First-principles data

## SrOsO5 (Cc)
DFT (r2SCAN) results
unit cell volume: 404.0 Å³
number of formula units Z: 4

## α-GaHO2 (Pnma)
MACE-MPA-0 (machine-learned potential) results
unit cell volume: 136.5 Å³
number of atoms in the cell: 16

## SbSiSe4 (C2/m)
r2SCAN+rVV10 results
unit cell volume (24 atoms): 662.6 Å³

## WMoGeSi3 (P4mm)
SevenNet-l3i5 (machine-learned potential) results
unit cell volume: 84.85 Å³
number of atoms in the cell: 6
volume per atom: 14.14 Å³

## lithium potassium fluoride LiKF2 (P4/mmm)
DFT (PBEsol) results
unit cell volume: 59.78 Å³
number of formula units Z: 1

## Sc2AuAl3 (R-3m)
BEEF-vdW results
unit cell volume (hexagonal axes, Z = 3): 327.6 Å³

## tantalum tungsten nitride Ta3WN4 (C2)
hybrid DFT (HSE06) results
unit cell volume: 168.2 Å³
number of atoms in the cell: 16

## Au2H2SeS (Cm)
PET-OMat-S+D3(BJ) (machine-learned potential) results
remark: doubtful: it relaxed to a cell whose proportions differ from the given one's by over 8%
unit cell volume: 226.0 Å³
number of formula units Z: 2
volume per atom: 18.84 Å³

## disilicon dinitride oxide (Si2N2O) (Cmc2_1)
PBEsol+D3 results
unit cell volume: 233.4 Å³
number of atoms in the cell: 20
volume per atom: 11.67 Å³

## Pt6TaGeSi (P-6)
MACE-MPA-0 (machine-learned potential) results
remark: doubtful: it relaxed to a cell whose proportions differ from the given one's by over 8%
unit cell volume (Z = 1): 143.5 Å³
volume per atom: 15.95 Å³

## strontium bismuth telluride SrBi4Te4 (P-3m1)
r2SCAN+rVV10 results
unit cell volume (Z = 1): 319.2 Å³

## hafnium nickel phosphide HfNiP (Pnma)
r2SCAN+rVV10 results
unit cell volume (Z = 4): 162.9 Å³

## strontium zinc oxide Sr5ZnO6 (C2/m)
DFT (PBEsol) results
unit cell volume (24 atoms): 377.9 Å³
volume per atom: 15.74 Å³

## GaHCl (I4/mmm)
PET-MAD-S 1.6 (machine-learned potential) results
unit cell volume: 296.8 Å³
number of atoms in the cell: 12

## HfTeSe4 (C2/m)
HSE06+D3(BJ) results
unit cell volume: 298.9 Å³
number of formula units Z: 2

## tin germanide Sn3Ge5 (P3m1)
DFT (PBEsol) results
unit cell volume: 216.9 Å³
number of formula units Z: 1

## Sc-Cu-Au compound Sc10CuAu (I4/mmm)
DFT (r2SCAN) results
unit cell volume (24 atoms): 553.3 Å³

## barium aluminum niobate (Ba2AlNbO6) (Fm-3m)
OFR2 results
unit cell volume: 500.7 Å³
number of formula units Z: 4

## GeSi3C3Sn (Cm)
DFT (r2SCAN) results
unit cell volume: 221.2 Å³
number of atoms in the cell: 16

## Cd2SbPS6 (Cm)
PBE+D3 results
unit cell volume (20 atoms): 469.6 Å³
volume per atom: 23.48 Å³

## Pb2W2S3Se5 (P3m1)
rev-vdW-DF2 results
unit cell volume: 272.0 Å³
number of formula units Z: 1
volume per atom: 22.66 Å³

## Zn4Si3GeO12 (P-1)
rigid-ion Morse (force field) results
unit cell volume: 174.8 Å³
number of atoms in the cell: 20
volume per atom: 8.742 Å³

## Ti4GaC3 MAX phase
GFN1-xTB (tight binding) results
unit cell volume: 181.3 Å³
number of atoms in the cell: 16
volume per atom: 11.33 Å³

## sodium monoxide (Na2O) (P-3m1)
DFT (r2SCAN) results
unit cell volume (Z = 1): 55.29 Å³

## niobium(IV) oxychloride (NbOCl2) (Pmn2_1)
DFT (r2SCAN) results
unit cell volume (Z = 4): 342.1 Å³
volume per atom: 21.38 Å³

## Cr-W compound CrW (Pm-3m)
DFT (PBE) results
remark: doubtful
unit cell volume: 27.71 Å³
number of formula units Z: 1
volume per atom: 13.85 Å³

## InAl3Sb2P2 (P3m1)
PET-OMat-S (machine-learned potential) results
unit cell volume: 213.8 Å³
number of formula units Z: 1

## lanthanum lutetium germanide La2LuGe2 (P4/mbm)
DFT (r2SCAN) results
unit cell volume: 270.3 Å³
number of atoms in the cell: 10

## cubic cadmium(II) telluride
hybrid DFT (HSE06) results
unit cell volume (Z = 4): 282.7 Å³

## In2CO (P4/mmm)
MACE-MPA-0 (machine-learned potential) results
unit cell volume (Z = 1): 54.78 Å³

## BaSrZr2O6 (Fmm2)
PET-MAD-S 1.6+D3(BJ) (machine-learned potential) results
remark: doubtful: the cells may differ in a second way, such as a distortion that only some of them made, so their differences needn't come from the stated change
unit cell volume (40 atoms): 569.2 Å³

## In2Ga3As4Sb (Cm)
DFT (PBEsol) results
unit cell volume: 517.8 Å³
number of atoms in the cell: 20
volume per atom: 25.89 Å³